Calculated properties

ordered AlP<sub>0.5</sub>As<sub>0.5</sub> [P3m1] | r2SCAN | unit cell volume 260.2 Å³ | number of atoms in the cell 12
SnZn<sub>3</sub>S<sub>2</sub>Se<sub>2</sub> [Cmm2] | PBEsol+D3(BJ) (remark: doubtful: it relaxed to a cell whose proportions differ from the given one's by over 8%) | volume of the conventional unit cell (16 atoms) 344.7 Å³